First-principles data

r²SCAN gives Sn5GeSi4C2 (#8) (+2% equibiaxial strain in (001)) a lowest optical phonon frequency at Γ (imaginary shown as negative) of 64.81 1/cm.
PET-OMAD-S (machine-learned potential) predicts that Ga3Al2N4Sb (#160) has a lowest optical phonon frequency at Γ (imaginary shown as negative) of 29.93 1/cm.